Calculated properties

crystal, space group, method, unit cell volume [Å³], number of atoms in the cell
In₃AsSe₂S, Pmn2₁, r2SCAN+rVV10, 397.6, 14